Simulation summary

| Formula | Symmetry | Functional | Remark | Result |
|---|---|---|---|---|
| N2H8P2O6F2 | C2/c | r2SCAN+rVV10 | - | unit cell volume 759.2 Å³; number of atoms in the cell 80 |
| Sn2Hf6As | P-62m | PET-MAD-S 1.6 (machine-learned potential) | - | unit cell volume 189.4 Å³; number of formula units Z 1 |
| ordered In0.25Ga0.5Al0.25Sb | Amm2 | PBEsol | - | volume of the conventional unit cell 482.6 Å³; number of atoms in the cell 16 |
| CaLiAs | Pnma | optB86b-vdW | - | volume of the conventional unit cell 242.0 Å³; number of atoms in the cell 12 |
| AgAlTe2 | P42/m | TPSS | - | cell volume 305.1 Å³; number of formula units Z 2; volume per atom 38.13 Å³ |
| orthorhombic tridymite (silicon(IV) oxide) | C2221 | Vashishta (force field) | - | conventional cell volume (24 atoms) 344.9 Å³ |
| PdSi2 | Fm-3m | r2SCAN | - | unit cell volume (Z = 4) 191.6 Å³ |
| osmium(IV) sulfide (OsS2) | Pnnm | PBEsol | - | unit cell volume 91.34 Å³; number of atoms in the cell 6 |
| SnInAu | P3m1 | PET-OMat-S (machine-learned potential) | doubtful: it relaxed to a cell whose proportions differ from the given one's by over 8% | unit cell volume (3 atoms) 76.61 Å³ |
| RuSn2 | Fm-3m | PET-MAD-S 1.6 (machine-learned potential) | - | conventional cell volume 253.3 Å³; number of formula units Z 4 |
| hafnium(III) nitride (HfN) | P63/mmc | PBEsol | - | unit cell volume 137.0 Å³; number of formula units Z 6 |
| Mn2Sb2O5 | P-3m1 | rev-vdW-DF2 | - | volume of the conventional unit cell 122.9 Å³; number of formula units Z 1; volume per atom 13.65 Å³ |